{"formula": "CsUF6", "sg": "R-3", "xc": "SevenNet-0 (machine-learned potential)", "unit cell volume (hexagonal axes) [Å³]": 502.0, "number of formula units Z": 3}
{"formula": "Ti2HfSn", "sg": "Cmcm", "xc": "HSE03", "unit cell volume [Å³]": 304.6, "number of atoms in the cell": 16}
{"formula": "LuMn2Si2", "sg": "I4/mmm", "xc": "r2SCAN", "unit cell volume (Z = 2) [Å³]": 152.4, "volume per atom [Å³]": 15.24}
{"formula": "Mg6Ag2Pd", "sg": "P-3m1", "xc": "r2SCAN", "unit cell volume (9 atoms) [Å³]": 168.0, "volume per atom [Å³]": 18.66}